Computed values

## Ni4Cu [I4/m]
r²SCAN results
unit-cell volume (10 atoms): 106.8 Å³

## Ta2WSi2 [P4/mbm]
PET-OMAD-S (machine-learned potential) results
volume of the conventional unit cell: 149.9 Å³
number of formula units Z: 2

## In3CrF6 [R-3]
r2SCAN+U results
conventional cell volume (hexagonal axes): 987.6 Å³
number of formula units Z: 6

## Ba2TaO3N [Cmcm]
r²SCAN results
unit cell volume (28 atoms): 456.1 Å³

## V5CN4 [P-6m2]
r²SCAN results
cell volume (Z = 1): 86.20 Å³

## Ti3Ru3IrPt2Sn3 [Imm2]
MACE-MPA-0 (machine-learned potential) results
unit cell volume (Z = 2): 381.6 Å³
volume per atom: 15.90 Å³

## Mo2SiO7 [C2]
r2SCAN+rVV10 results
unit cell volume (80 atoms): 960.8 Å³
volume per atom: 12.01 Å³

## WMn3Ni12 [P4/mmm]
r²SCAN results
unit cell volume: 181.1 Å³
number of formula units Z: 1
volume per atom: 11.32 Å³

## Cs4WTeO6 [P3]
LDA results
volume of the conventional unit cell (12 atoms): 299.7 Å³

## InAs [P63/mmc]
HSE results
unit cell volume: 92.38 Å³
number of atoms in the cell: 4

## Al3PSb2 [I-4m2]
RPBE results
unit cell volume: 329.4 Å³
number of formula units Z: 2
volume per atom: 27.45 Å³

## InScAlN3 [C2/m]
MACE-MPA-0 (machine-learned potential) results
unit cell volume (24 atoms): 264.2 Å³

## La2Y68Th3Mo11O144 [P1]
r²SCAN results
cell volume V: 3124 Å³
number of atoms in the cell: 228
volume per atom: 13.70 Å³

## Ba2Nb7O8S2 [I4/mmm]
r²SCAN results
unit-cell volume (Z = 2): 583.7 Å³

## SrVI4 [C2/m]
r2SCAN+U+rVV10 results
unit cell volume: 461.2 Å³
number of formula units Z: 2

## TlLaCdBr6 [P-31c]
r2SCAN+rVV10 results
unit cell volume: 650.3 Å³
number of formula units Z: 2

## InGaCdO4 [Cm]
GGA-PBEsol results
unit cell volume (14 atoms): 179.1 Å³

## ScTa3N6 [Ia-3]
r2SCAN+rVV10 results
cell volume (80 atoms): 932.0 Å³

## Cs2Mg3F8 [C2/m]
r²SCAN results
volume of the conventional unit cell (26 atoms): 441.2 Å³
volume per atom: 16.97 Å³

## Ca7ZnMn8Te8O48 [P312]
r2SCAN+U results
cell volume V: 878.4 Å³
number of atoms in the cell: 72

## Tl4SnSe3S [P-1]
r2SCAN+rVV10 results
volume of the unit cell: 549.9 Å³
number of atoms in the cell: 18

## ZrAu2Al [P63/mmc]
PET-OMat-S (machine-learned potential) results
volume of the unit cell (Z = 2): 150.4 Å³

## PdNi5Te4Se4 [Imm2]
r²SCAN results
volume of the unit cell (Z = 2): 562.4 Å³

## Ba3SrCa4Bi4S2 [Amm2]
GGA-PBEsol results
volume of the unit cell: 973.0 Å³
number of atoms in the cell: 28